Simulation summary

With PBEsol, with the gap widened to HSE06's, we obtain for Ca$_2$IP (R$\bar{3}$m, rhombohedral) an optical dielectric constant ε$_∞$ with the gap opened to match HSE06 of 5.4 and a static dielectric constant with the band gap corrected to the HSE06 value of 12.9.